Computed values

1T-HfTe2 (P-3m1) was studied in r2SCAN+D4, with independent particles, where its k_film(365 nm) equals 0.84 and its film n at 365 nm equals 2.66.

Li₅O₅Ta (C2/m) was studied in r2SCAN with the gap of HSE06, with independent particles, where its k_film(365 nm) equals 0.00 and its film n at 365 nm equals 1.92.

As₃Mg₂PSi₂ (C2) was studied in r2SCAN with the gap of HSE06, with independent particles, where its k_film(365 nm) equals 1.19 and its film n at 365 nm equals 4.22.

BiIn₂Sm (P4/mmm) was studied in r2SCAN, with independent particles, where its k_film(365 nm) equals 3.18 and its film n at 365 nm equals 1.58.

AsBaSb (P2₁/m) was studied in r2SCAN, with independent particles, where its k_film(365 nm) equals 1.83 and its film n at 365 nm equals 2.47.

Within r2SCAN, with independent particles, alpha-Ti (P6₃/mmc) is found to have a k_film(365 nm) of 3.06 and a film n at 365 nm of 2.56.

Within r2SCAN, with independent particles, Rh₂SnV (I4/mmm) is found to have a k_film(365 nm) of 3.23 and a film n at 365 nm of 2.86.